Calculated properties

r²SCAN predicts that BaCu4Al8 (I4/mmm, tetragonal) has a modulus of elasticity in shear of 64.9 GPa, a Young's modulus E of 158 GPa, a Poisson ratio (ν) of 0.22, a density ρ of 4.84 g/cm³, an inverse volume compressibility of 93.8 GPa and a universal anisotropy factor A_U of 0.02.

r²SCAN gives W31Cd (Fm-3m, cubic) a modulus of elasticity in shear of 152 GPa and a Young's modulus E of 392 GPa.

r²SCAN gives elpasolite Cs2KScCl6 (Fm-3m, cubic) a modulus of elasticity in shear of 10 GPa and a Young's modulus E of 25 GPa.

r²SCAN predicts that ordered ZrPd2Ga0.5Al0.5 (P-3m1, trigonal) has a modulus of elasticity in shear of 50.5 GPa, a Young's modulus E of 137 GPa, a Poisson ratio (ν) of 0.36, a density ρ of 8.58 g/cm³, an inverse volume compressibility of 159 GPa and a universal anisotropy factor A_U of 0.24.

PBEsol gives ScAl2C2 (P-3m1, trigonal) a modulus of elasticity in shear of 130 GPa and a Young's modulus E of 309 GPa.

r²SCAN predicts that SmMn2Si2 (I4/mmm, tetragonal) has a modulus of elasticity in shear of 69.3 GPa, a Young's modulus E of 167 GPa, a Poisson ratio (ν) of 0.20, a density ρ of 6.06 g/cm³, an inverse volume compressibility of 93.9 GPa and a universal anisotropy factor A_U of 0.04.

r²SCAN gives Y6GeS5 (C2/m, monoclinic) a modulus of elasticity in shear of 56.1 GPa, a Young's modulus E of 140 GPa, a Poisson ratio (ν) of 0.24, a density ρ of 4.84 g/cm³, an inverse volume compressibility of 91.2 GPa and a universal anisotropy factor A_U of 1.0.

r²SCAN predicts that BaPd2InSi (P4/nmm, tetragonal) has a modulus of elasticity in shear of 19.3 GPa, a Young's modulus E of 53.6 GPa, a Poisson ratio (ν) of 0.39, a density ρ of 7.46 g/cm³, an inverse volume compressibility of 81.1 GPa and a universal anisotropy factor A_U of 1.9.

r²SCAN predicts that MnPt4Zn3 (I4/mmm, tetragonal) has a modulus of elasticity in shear of 71.8 GPa, a Young's modulus E of 191 GPa, a Poisson ratio (ν) of 0.33, a density ρ of 14.9 g/cm³, an inverse volume compressibility of 190 GPa and a universal anisotropy factor A_U of 0.73.

r²SCAN gives Mg2InSbO6 (R3) a modulus of elasticity in shear of 88 GPa and a Young's modulus E of 224 GPa.

r²SCAN gives Ag2Zn(CO3)2 (R-3, rhombohedral) a modulus of elasticity in shear of 20.3 GPa, a Young's modulus E of 56.9 GPa, a Poisson ratio (ν) of 0.40, a density ρ of 5.46 g/cm³, an inverse volume compressibility of 94.5 GPa and a universal anisotropy factor A_U of 3.9.

r²SCAN gives Sr2MnZn2As2O2 (I4/mmm) a modulus of elasticity in shear of 43 GPa and a Young's modulus E of 107 GPa.